DFT results

| formula | space group | method | result |
|---|---|---|---|
| tetragonal La₂Ni₄PdGe₃ | P4̄m2 | DFT-r2SCAN | magnitude of the Pd quadrupole coupling constant 79.9 MHz; highest Pd NQR frequency 24.0 MHz |
| orthorhombic SrPdAl | Pbcm | DFT-r2SCAN | magnitude of the Pd quadrupole coupling constant 142 MHz; highest Pd NQR frequency 42.7 MHz; Al-site Vzz -2.21 ×10²¹ V/m²; asymmetry parameter η of the Al EFG tensor 0.31; magnitude of the Al quadrupole coupling constant 7.83 MHz; highest Al NQR frequency 2.31 MHz |
| tetragonal ThOs₂Ge₂ | I4/mmm | DFT-r2SCAN | magnitude of the Ge quadrupole coupling constant 27.1 MHz; highest Ge NQR frequency 4.52 MHz |
| monoclinic BiMnFeCmO₆ | P2₁ | r²SCAN+U | magnitude of the Mn quadrupole coupling constant 6.48 MHz; highest Mn NQR frequency 1.87 MHz; Fe-site Vzz 19.3 ×10²¹ V/m²; asymmetry parameter η of the Fe EFG tensor 0.29 |